Compound & Symmetry & Method & Result \\
\hline
Li2UZr2S6 (lithium uranium zirconium sulfide) & C2/m & r²SCAN & states at the Fermi level per eV per atom of its element (U 6d) 0.54; states at the Fermi level per eV per atom of its element (U 5f) 0.35; states at the Fermi level per eV per atom of its element (Zr 4d) 1.04; states at the Fermi level per eV per atom of its element (S 3p) 0.097 \\
SrAgVTe3 & P21/m & r2SCAN+rVV10 & states at the Fermi level per eV per atom of its element (Ag 4d) 0.086; states at the Fermi level per eV per atom of its element (Sr 4d) 0.11; states at the Fermi level per eV per atom of its element (V 3d) 1.86; states at the Fermi level per eV per atom of its element (Te 5s) 0.006; states at the Fermi level per eV per atom of its element (Te 5p) 0.38 \\
intermetallic Cu6Au2Al & C2/m & r²SCAN & states at the Fermi level per eV per atom of its element (Cu 3d) 0.086; states at the Fermi level per eV per atom of its element (Au 5d) 0.074; states at the Fermi level per eV per atom of its element (Al 3p) 0.40 \\
intermetallic TaFeRu2 & Fm-3m & r²SCAN & states at the Fermi level per eV per atom of its element (Ta 5d) 0.20; states at the Fermi level per eV per atom of its element (Fe 3d) 0.22; states at the Fermi level per eV per atom of its element (Ru 4d) 0.18 \\